1. P6/mmm NbAu₂(101̄0) on a P1̄ CaGe₂O₅(010) substrate: r2SCAN+rVV10 shortest distance across the interface 1.88 Å, interface dipole Δ -1.21 eV